DFT results

Q: What does r2SCAN+rVV10 give for PtNi5B6 (space group Cm)?
A: The volume of the conventional unit cell is 218.8 Å³ and the number of atoms in the cell is 24.

Q: What does r2SCAN+U give for Ba2CoWO6 (space group Fm-3m)?
A: The volume of the conventional unit cell is 536.4 Å³, the number of atoms in the cell is 40 and the volume per atom is 13.41 Å³.

Task: estimate the HSE06+D3 result for Co2Al5 (space group P63/mmc).
Answer: volume of the conventional unit cell 359.0 Å³ and number of atoms in the cell 28

Q: What does DFT (PBEsol) give for TiZr2Hf2N5 (space group R-3m)?
A: The volume of the conventional unit cell (hexagonal axes) is 334.6 Å³ and the number of atoms in the cell is 30.